Compound, Space group, Method, Cell volume (128 atoms) [Å³]
Cu16Cd8RuSi7Te8S24, Cm, r²SCANh, 2705